1. B11 TiAu (P4/nmm): vdW-DF unit cell volume (4 atoms) 71.48 Å³
2. TiMoN2 (R-3m): optPBE-vdW unit cell volume (hexagonal axes, 12 atoms) 119.5 Å³
3. Al₃Tl₂K₂F₁₃ (P2₁/m, monoclinic): r2SCAN+rVV10 unit cell volume 583.2 Å³, number of atoms in the cell 40
4. Pd₂Cr₂W₃MoN₂ (Fmmm, orthorhombic): PBEsol cell volume 505.4 Å³, number of formula units Z 4
5. Hf₂ZnO₅ (Pnma, orthorhombic): r2SCAN unit cell volume (Z = 4) 402.2 Å³
6. cubic Ag2O (Pn-3m): LDA volume of the conventional unit cell 99.84 Å³, number of formula units Z 2
7. SnZrBa₂O₆ (P4/mmm, tetragonal): PBE cell volume V 149.2 Å³, number of formula units Z 1, volume per atom 14.92 Å³
8. RbEuMo2O8 (P4/nnc): r2SCAN volume of the conventional unit cell (24 atoms) 376.3 Å³
9. Bi₂PtSr (Cmmm, orthorhombic): r2SCAN unit cell volume 238.8 Å³, number of atoms in the cell 8
10. Nb₃FeSe₁₀ (Pm, monoclinic): r2SCAN+rVV10 unit cell volume (14 atoms) 304.4 Å³
11. Cd₃SSe₂ (P3m1, trigonal): SevenNet-l3i5+D3(BJ) (machine-learned potential) cell volume V 331.0 Å³, number of atoms in the cell 12, volume per atom 27.59 Å³
12. AgMgP (Pnma, orthorhombic): PBE volume of the unit cell 212.8 Å³, number of formula units Z 4, volume per atom 17.73 Å³